Simulation summary

crystal	symmetry	theory	result	experiment
double perovskite Sr2NiTeO6	C2/m	r²SCAN+U	convex hull distance ΔE_hull 0.0 meV per atom; theoretical density 6.12 g/cc; E_form (SOC) -2.220 eV atom⁻¹	density = 6.15 g/cm³ (monoclinic distorted perovskite, X-ray density, X-ray diffraction)
Ga4GeSb2Te	I-42m, tetragonal	r²SCAN+rVV10	root-mean-square displacement of Ga along one axis at 298 K 0.108 Å; root-mean-square displacement of Ge along one axis at 298 K 0.101 Å; root-mean-square displacement of Sb along one axis at 298 K 0.098 Å; root-mean-square displacement of Te along one axis at 298 K 0.097 Å	-
Pd2AuSn4	R-3m	optB88-vdW	computed band gap 0.00 eV	-
NaBr(100)/BaB2O4(11-20) junction	-	r²SCAN+rVV10	interfacial work of separation 0.553 J/m^2; minimum distance across the interface d_min 2.22 Å; interfacial dipole energy 1.09 eV	-